First-principles data

1. AuInS2 in P63/mmc, electrons: r²SCAN+SOC maximum power factor per unit relaxation time (PF/τ) at 300 K 6.6 ×10¹⁰ W/(m K² s), maximum power factor per unit relaxation time (PF/τ) at 600 K 21 ×10¹⁰ W/(m K² s), maximum power factor per unit relaxation time (PF/τ) at 900 K 42 ×10¹⁰ W/(m K² s)
2. trigonal SrGaPO in P3m1, no. 156: GW (G0W0@r²SCAN) calculated band gap 2.96 eV
3. MgVSi2O6 in C2/c: r²SCAN+U m*_DOS (electrons) 0.46 m_0, 300 K effective density of conduction-band states NC 7.8e+18 cm^-3, separation between the lowest conduction band and the next one of the same spin 1.60 eV, hole density-of-states effective mass 26 m_0, effective density of states in the valence band at 300 K 3.3e+21 cm^-3, spacing between the uppermost valence band and the next one of like spin 0.01 eV
4. W2Ni6Ru in C2/m: r2SCAN meta-GGA intensity reflection coefficient at 450 nm 63 %, intensity reflection coefficient at 550 nm 64 %, intensity reflection coefficient at 633 nm 63 %, intensity reflection coefficient at 650 nm 63 %
5. ilmenite-type ZnSiO3 in R-3, Fe substituting for Zn, 1 in 8: HSE06 hybrid DFT (remark: doubtful) calculated maximum bandgap in the neighbourhood of the Fermi energy 3.670 eV
6. triclinic Sr2BiV3O11 in P-1, no. 2: r2SCAN meta-GGA bulk/shear modulus ratio 2.30, longitudinal wave speed cL 4.78 km s⁻¹, sound velocity vT (shear mode) 2.51 km s⁻¹, vm 2.80 km s⁻¹, TD 343 K, minimum lattice thermal conductivity 0.92 W/m·K
7. CsSnSe3 in P-1: r²SCAN+rVV10 lattice vibrational free energy at 50 K 19 meV per atom, lattice vibrational free energy at 100 K 11 meV per atom, lattice vibrational free energy at 200 K -19 meV per atom, lattice vibrational free energy at 298 K -61 meV per atom, lattice vibrational free energy at 600 K -233 meV per atom, lattice vibrational free energy at 1000 K -522 meV per atom
8. orthorhombic rubidium orthophosphate in Pnma, no. 62: r2SCAN meta-GGA αe 3.93, electron-polaron binding energy Eb 146 meV, electron polaron effective mass 1.3 m_0, average LO phonon energy 35 meV